First-principles data

r²SCAN+rVV10 gives Ba2Nb5O9(001) grown on TlBiS2(10-14) a minimum interfacial distance of 2.60 Å.